Computed values

[LAK] Pb2HfOS3 (Immm): cell volume (14 atoms) = 320.4 Å³
[r2SCAN meta-GGA] V2PtSnSb2 (Cmcm): cell volume (Z = 4) = 505.2 Å³
[r2SCAN meta-GGA] SrScO (Cmcm): cell volume = 959.0 Å³, number of formula units Z = 12
[revTPSS] rock-salt strontium sulfide: cell volume (Z = 4) = 220.5 Å³
[r²SCAN-L] zinc-blende BeS (F-43m): cell volume = 115.0 Å³, number of formula units Z = 4
[AM05] AlBAs2 (Pmn21): cell volume (8 atoms) = 142.8 Å³
[r2SCAN meta-GGA] CrB-type calcium monosilicide (Cmcm): cell volume (Z = 4) = 189.2 Å³
[GGA-PBEsol] TiPt2Si6 (P-3m1): cell volume = 143.5 Å³, number of atoms in the cell = 9
[GGA-PBEsol] LaNiAs2 (P4/nmm): cell volume = 157.8 Å³, number of atoms in the cell = 8
[r²SCAN+rVV10] LaAl3Te6 (P4/ncc): cell volume = 1330 Å³, number of atoms in the cell = 40
[r2SCAN meta-GGA] Li3Bi (P63/mmc): cell volume = 168.5 Å³, number of formula units Z = 2, volume per atom = 21.06 Å³
[HSE06 hybrid DFT] telluronevskite (Bi3TeSe2) (P-3m1): cell volume (Z = 2) = 391.9 Å³, volume per atom = 32.66 Å³
[GGA-PBEsol] Cs2AgFeCl6 (cesium silver iron chloride) (P4/mmm): cell volume (10 atoms) = 260.3 Å³
[HSE06 hybrid DFT] ZrCoSi2 (R-3m): cell volume (hexagonal axes) = 171.1 Å³, number of atoms in the cell = 12
[PET-OMat-S (machine-learned potential)] FeIn2TiO6 (P-6m2): cell volume (Z = 1) = 124.3 Å³, volume per atom = 12.43 Å³
[GFN1-xTB (tight binding)] CoNi3Si8 (Cmmm): cell volume (Z = 2) = 348.9 Å³
[MACE-MPA-0 (machine-learned potential)] Sr2ScTaO6 (Amm2): cell volume (20 atoms) = 275.5 Å³, volume per atom = 13.77 Å³
[PET-OMAD-S (machine-learned potential)] Sc2C3N6 (C2/m): cell volume = 236.6 Å³, number of formula units Z = 2
[OFR2] HfCrN (P4/nmm): cell volume = 69.65 Å³, number of atoms in the cell = 6, volume per atom = 11.61 Å³
[r²SCAN+rVV10] NiO2 (P42/mnm): cell volume = 51.73 Å³, number of formula units Z = 2
[MACE-MPA-0 (machine-learned potential)] Au2Sb (P4/nmm): cell volume (6 atoms) = 128.8 Å³
[GGA-PBE] SnGeTe2 (P4/mmm): cell volume = 120.1 Å³, number of formula units Z = 1
[GGA-PBEsol] Ni5PbAs (P4/mmm): cell volume = 91.49 Å³, number of formula units Z = 1
[GGA-PBEsol] NbCr2MnO8 (Cm): cell volume (24 atoms) = 276.8 Å³